Calculated properties

Within r2SCAN, the sodium neodymium arsenide Na3NdAs (P4/nmm) (remark: 4f moments left out) is found to have a total spin moment per formula unit of 0.00 μB.
Within r2SCAN, Hf3Ni3Sb2As2 (I2_13) is found to have a total spin moment per formula unit of 0.00 μB.
Cu4As7TeO24 (Pmm2) was studied in r2SCAN (remark: the magnetic order is undecided), where its total moment μ_tot equals 3.45 μB per formula unit.
the Fe-Ga compound FeGa4 (Im-3m) was studied in r2SCAN, where its net moment equals 1.9 μB/formula unit.